Computed values

- K2Ta3Ru8In2Sn5 (P-4m2, no. 115): r2SCAN+rVV10 weighted surface energy of the Wulff shape 0.29 J/m^2, fractional area of the dominant set of symmetry-equivalent faces on the Wulff polyhedron 85 %, flatness of the equilibrium crystal shape 11.51, elongation of the Wulff polyhedron 1, Wulff shape sphericity Ψ 0.41
- CsTi3Bi4Se (P6/mmm, no. 191): r2SCAN+rVV10 weighted surface energy of the Wulff shape 0.48 J/m^2, fractional area of the dominant set of symmetry-equivalent faces on the Wulff polyhedron 44 %, flatness of the equilibrium crystal shape 1.78, elongation of the Wulff polyhedron 1, Wulff shape sphericity Ψ 0.89, ΔEf (5 nm particle) -0.402 eV/atom
- Zr3InC (Pm-3m, no. 221): r2SCAN meta-GGA weighted surface energy of the Wulff shape 1.88 J/m^2, fractional area of the dominant set of symmetry-equivalent faces on the Wulff polyhedron 56 %, flatness of the equilibrium crystal shape 1, elongation of the Wulff polyhedron 1, Wulff shape sphericity Ψ 0.94, ΔEf (5 nm particle) -0.360 eV/atom
- YB3O6 (Ibam, no. 72): r2SCAN meta-GGA weighted surface energy of the Wulff shape 0.79 J/m^2, fractional area of the dominant set of symmetry-equivalent faces on the Wulff polyhedron 31 %, flatness of the equilibrium crystal shape 1.12, elongation of the Wulff polyhedron 1.31, Wulff shape sphericity Ψ 0.89, ΔEf (5 nm particle) -2.902 eV/atom
- Y(BF4)3 (P63/m, no. 176): r2SCAN meta-GGA weighted surface energy of the Wulff shape 0.23 J/m^2, fractional area of the dominant set of symmetry-equivalent faces on the Wulff polyhedron 52 %, flatness of the equilibrium crystal shape 1, elongation of the Wulff polyhedron 1.38, Wulff shape sphericity Ψ 0.92, ΔEf (5 nm particle) -3.393 eV/atom
- Hf2Ge2TeSe (P4mm): r2SCAN+rVV10 weighted surface energy of the Wulff shape 0.63 J/m^2, fractional area of the dominant set of symmetry-equivalent faces on the Wulff polyhedron 68 %, flatness of the equilibrium crystal shape 4.42, elongation of the Wulff polyhedron 1, Wulff shape sphericity Ψ 0.65, ΔEf (5 nm particle) -0.771 eV/atom